Simulation summary

The (1 3 0) facet of CaAlO(BO3) in Ccc2 (O-terminated, with O (out of 3 O), CaAl, AlO, O2B, 2 O (out of 3 O), O and CaB beneath) was studied in r²SCAN, where its surface energy γ equals 0.89 J m⁻². Within optB88-vdW, the Tl2PdClBr3 (0 1 0) surface in Amm2 (10.1 Å thick layer) (remark: doubtful: it includes the strain energy of another functional's geometry) is found to have a surface energy γ of 0.29 J m⁻². Within r²SCAN, the (301) surface of CaGeN2 in I-42d is found to have a surface energy γ of 1.66 J m⁻². Within r2SCAN+U, the (100) surface of MoO in P42/mmc is found to have a surface energy γ of 1.20 J m⁻². the Fe6Si2B (10-10) surface in P-62m was studied in r²SCAN, where its surface energy γ equals 2.26 J m⁻². Within r2SCAN+rVV10, the (110) surface of Ti3N4 in Pm-3m is found to have a surface energy γ of 1.48 J m⁻². the SrBi2O6 (10-10) surface in P-31m (terminated by a half-occupied layer of SrO2, with Bi beneath) was studied in r²SCAN, where its surface energy γ equals 1.09 J m⁻². The (101) surface of ZnBeO2 in I-42d (ending in half a plane of O over Zn) was studied in r²SCAN, where its surface energy γ equals 1.76 J m⁻². Within r²SCAN, the BaSrTi2O6 (1 0 0) surface in P4/mmm is found to have a surface energy γ of 1.18 J m⁻². the YScSb2 (10-10) surface in P-3m1 (14.5 Å thick layer) was studied in HSEsol (remark: doubtful: it includes the strain energy of another functional's geometry), where its surface energy γ equals 0.95 J m⁻². Within r²SCAN, the Mg2CdZnS4 (1 0 2) surface in I-42m (Mg2CdZnS4-terminated, with Mg2CdZnS4 beneath) is found to have a surface energy γ of 0.59 J m⁻². the Nb2CrRuN2 (1 1 0) surface in P4mm (8.5 Å thick layer) was studied in r²SCAN, where its surface energy γ equals 2.01 J m⁻². The (100) surface of MnNi3 in I4/mmm (7.0 Å film) was studied in PET-OMat-S (machine-learned potential), where its surface energy γ equals 2.33 J m⁻². Within HSE, the LuAgTe2 (1 0 0) surface in P-42_1m (6.9 Å thick layer) is found to have a surface energy γ of 0.34 J m⁻². Within r2SCAN+rVV10, the Bi8Ge7MoTe20 (0 0 1) surface in Cm is found to have a surface energy γ of 0.16 J m⁻². The (110) surface of LiSi2P3 in Cmc21 was studied in r²SCAN, where its surface energy γ equals 0.67 J m⁻².